Computed values

Calculations on AuMn2 (I4/mmm) with r2SCAN yield a dω/dP of the highest-frequency phonon of 3.1 cm-1/GPa, a γ_i of the highest-frequency mode of 1.56, a lowest mode Grüneisen constant from 50 cm-1 upwards of 1.56 and a volumetric elastic modulus of 111 GPa.

Calculations on Rh3Cr3S8 (P-1) with r2SCAN yield a largest local spin moment inside an integration sphere of 2.93 μ_B.